[r2SCAN] tetragonal Hg5S4Te (I-4m2): unit cell volume = 555.7 Å³, number of atoms in the cell = 20, volume per atom = 27.78 Å³